1. SrIr₂P₂ (P3₂21): r2SCAN equilibrium volume at 300 K 18.74 Å^3/atom, ρ(300 K) 9.47 g/cm³, bulk modulus without zero-point or thermal effects 142 GPa, bulk modulus of elasticity at 0 K 140 GPa, bulk modulus of elasticity at 300 K 138 GPa, heat capacity at constant pressure (T = 300 K) 112.0 J/(mol K)
2. ordered Hf₀.₂Ti₀.₈Se₂ (P3̄m1): PBEsol+DMFT electronic specific heat coefficient Cel/T 1.392 mJ/(mol K²)
3. SrCo₅P₂ (Immm): PBEsol+DMFT electronic specific heat coefficient Cel/T 28.880 mJ/(mol K²)
4. Sc5In4Al (P4/mmm): r2SCAN hull distance 6 meV atom⁻¹, E_coh 3.87 eV atom⁻¹, N(EF) 0.53 per eV per atom, Sommerfeld parameter γ from the bare DOS at EF 12.6 mJ/(mol K²), ρ 5.45 g/cm³
5. Hf₂MnGa (P4/mmm): r2SCAN hull distance 115 meV atom⁻¹, E_coh 4.99 eV atom⁻¹, N(EF) 0.19 per eV per atom, Sommerfeld parameter γ from the bare DOS at EF 1.76 mJ/(mol K²), ρ 11.9 g/cm³, SOC-corrected formation energy -0.294 eV atom⁻¹
6. V₃Mn₄Ge (Pmmm): r2SCAN hull distance 0.0 meV atom⁻¹, E_coh 4.10 eV atom⁻¹, N(EF) 0.31 per eV per atom, Sommerfeld parameter γ from the bare DOS at EF 5.76 mJ/(mol K²), ρ 6.72 g/cm³
7. PbFCl-type BiOBr: r2SCAN+rVV10 constant-volume heat capacity (Cv, 50 K) 28.2 J/(mol K), constant-volume heat capacity (Cv, 100 K) 45.9 J/(mol K), constant-volume heat capacity (Cv, 200 K) 61.5 J/(mol K), constant-volume heat capacity (Cv, 298 K) 67.8 J/(mol K), constant-volume heat capacity (Cv, 600 K) 72.9 J/(mol K), constant-volume heat capacity (Cv, 1000 K) 74.1 J/(mol K)
8. Cs₂Cu₃ScF₁₂ (C2/m): r2SCAN hull distance 2 meV atom⁻¹, E_coh 4.21 eV atom⁻¹, N(EF) 0.10 per eV per atom, Sommerfeld parameter γ from the bare DOS at EF 4.5 mJ/(mol K²), ρ 4.31 g/cm³
9. 33.3B₂O₃·53.3MgO·13.3SiO₂ glass: r2SCAN+rVV10 (remark: a learned potential made the glass) vibrational entropy at 300 K 1.68 k_B per atom, phonon zero-point energy 107 meV atom⁻¹
10. Ba2Mg3ZnGe4 (P-4m2): r2SCAN hull distance 51 meV atom⁻¹, E_coh 3.10 eV atom⁻¹, N(EF) 0.21 per eV per atom, Sommerfeld parameter γ from the bare DOS at EF 5.1 mJ/(mol K²), ρ 4.89 g/cm³
11. SrMgCr(PO4)2 (P-1): r2SCAN+U constant-volume heat capacity (Cv, 50 K) 31 J/(mol K), constant-volume heat capacity (Cv, 100 K) 91 J/(mol K), constant-volume heat capacity (Cv, 200 K) 172 J/(mol K), constant-volume heat capacity (Cv, 298 K) 218 J/(mol K), constant-volume heat capacity (Cv, 600 K) 285 J/(mol K), constant-volume heat capacity (Cv, 1000 K) 308 J/(mol K)
12. TiPd2 (I4/mmm), at 20 GPa: PBEsol+DMFT electronic specific heat coefficient Cel/T 4.587 mJ/(mol K²)
13. Ag₄AuBi (Pmma): r2SCAN hull distance 99 meV atom⁻¹, E_coh 2.81 eV atom⁻¹, N(EF) 0.25 per eV per atom, Sommerfeld parameter γ from the bare DOS at EF 3.48 mJ/(mol K²), ρ 11.4 g/cm³, SOC-corrected formation energy 0.073 eV atom⁻¹
14. EuSnF₇ (P2₁): r2SCAN constant-volume heat capacity (Cv, 50 K) 46.8 J/(mol K), constant-volume heat capacity (Cv, 100 K) 105.3 J/(mol K), constant-volume heat capacity (Cv, 200 K) 164.7 J/(mol K), constant-volume heat capacity (Cv, 298 K) 190.8 J/(mol K), constant-volume heat capacity (Cv, 600 K) 214.2 J/(mol K), constant-volume heat capacity (Cv, 1000 K) 220.5 J/(mol K)
15. Co₂Ag₂CuIr (C2/m): PBEsol+DMFT electronic specific heat coefficient Cel/T 102.90 mJ/(mol K²)
16. Co₄PdCu (P6̄), +0.8% [112̄0] uniaxial strain: PBEsol+DMFT electronic specific heat coefficient Cel/T 169.32 mJ/(mol K²)
17. Mn₂Ni₅Zn₂ (C2/m): r2SCAN hull distance 89 meV atom⁻¹, E_coh 3.80 eV atom⁻¹, N(EF) 0.40 per eV per atom, Sommerfeld parameter γ from the bare DOS at EF 8.37 mJ/(mol K²), ρ 8.36 g/cm³
18. Zr₂CBi (P6₃/mmc): r2SCAN hull distance 1 meV atom⁻¹, E_coh 6.08 eV atom⁻¹, N(EF) 0.45 per eV per atom, Sommerfeld parameter γ from the bare DOS at EF 4.28 mJ/(mol K²), ρ 8.90 g/cm³, SOC-corrected formation energy -0.744 eV atom⁻¹
19. V₄PdPt₅ (P4/mmm): r2SCAN hull distance 37 meV atom⁻¹, E_coh 5.69 eV atom⁻¹, N(EF) 0.70 per eV per atom, Sommerfeld parameter γ from the bare DOS at EF 16.4 mJ/(mol K²), ρ 14.86 g/cm³, SOC-corrected formation energy -0.562 eV atom⁻¹
20. MnNi₃ (I4/mmm): r2SCAN hull distance 29 meV atom⁻¹, E_coh 4.47 eV atom⁻¹, N(EF) 0.62 per eV per atom, Sommerfeld parameter γ from the bare DOS at EF 5.84 mJ/(mol K²), ρ 8.56 g/cm³
21. UMoC₂ (Pnma): r2SCAN hull distance 0.0 meV atom⁻¹, E_coh 6.96 eV atom⁻¹, N(EF) 0.61 per eV per atom, Sommerfeld parameter γ from the bare DOS at EF 5.76 mJ/(mol K²), ρ 11.72 g/cm³, SOC-corrected formation energy -0.422 eV atom⁻¹
22. BaMg(CO₃)₂ (R3̄c): r2SCAN constant-volume heat capacity (Cv, 50 K) 39 J/(mol K), constant-volume heat capacity (Cv, 100 K) 82 J/(mol K), constant-volume heat capacity (Cv, 200 K) 130 J/(mol K), constant-volume heat capacity (Cv, 298 K) 158 J/(mol K), constant-volume heat capacity (Cv, 600 K) 206 J/(mol K), constant-volume heat capacity (Cv, 1000 K) 230 J/(mol K)
23. LiCu₂P₂ (I4/mmm): r2SCAN hull distance 0.0 meV atom⁻¹, E_coh 3.61 eV atom⁻¹, N(EF) 0.18 per eV per atom, Sommerfeld parameter γ from the bare DOS at EF 2.15 mJ/(mol K²), ρ 4.61 g/cm³
24. Sc3CoIn2 (P4/mmm): PBEsol+DMFT electronic specific heat coefficient Cel/T 16.020 mJ/(mol K²)
25. Cs₂SiS₃ (C2/m): r2SCAN+rVV10 phonon entropy Sph(50 K) 48.6 J/(mol K), phonon entropy Sph(100 K) 102.6 J/(mol K), phonon entropy Sph(200 K) 177.6 J/(mol K), phonon entropy Sph(298 K) 229.2 J/(mol K), phonon entropy Sph(600 K) 327.6 J/(mol K), phonon entropy Sph(1000 K) 402.6 J/(mol K)
26. CuGaI3Br (P1): r2SCAN+rVV10 phonon entropy Sph(50 K) 64.8 J/(mol K), phonon entropy Sph(100 K) 135.6 J/(mol K), phonon entropy Sph(200 K) 226.2 J/(mol K), phonon entropy Sph(298 K) 283.2 J/(mol K), phonon entropy Sph(600 K) 386.4 J/(mol K), phonon entropy Sph(1000 K) 462.6 J/(mol K)
27. Hf₈In₄N₅ (R3̄m): r2SCAN, quasi-harmonic to first order, at constant pressure, with the electrons' part, if any heat capacity at constant pressure at 300 K (r2SCAN) 379 J/(mol K)
28. Cu3PSe3S (Cm): r2SCAN constant-volume heat capacity (Cv, 50 K) 63.2 J/(mol K), constant-volume heat capacity (Cv, 100 K) 123.2 J/(mol K), constant-volume heat capacity (Cv, 200 K) 170.4 J/(mol K), constant-volume heat capacity (Cv, 298 K) 184.8 J/(mol K), constant-volume heat capacity (Cv, 600 K) 196.0 J/(mol K), constant-volume heat capacity (Cv, 1000 K) 198.4 J/(mol K)
29. Ni₇Ga (I4/mmm), lattice parameters set to Fe₇Ga values: PBEsol+DMFT electronic specific heat coefficient Cel/T 93.20 mJ/(mol K²)
30. 38.8La₂O₃·33.6Al₂O₃·27.6HfO₂ glass: r2SCAN+rVV10 (remark: a learned potential made the glass) vibrational entropy at 300 K 2.49 k_B per atom, phonon zero-point energy 68.1 meV atom⁻¹
31. Ca₃LaZn₈ (P3m1): r2SCAN hull distance 37 meV atom⁻¹, E_coh 2.13 eV atom⁻¹, N(EF) 0.42 per eV per atom, Sommerfeld parameter γ from the bare DOS at EF 11.9 mJ/(mol K²), ρ 5.44 g/cm³
32. Cs₃NiO₃ (P2₁/c): r2SCAN+U, quasi-harmonic to first order, at constant pressure, with the electrons' part, if any heat capacity at constant pressure at 300 K (r2SCAN+U) 160.3 J/(mol K)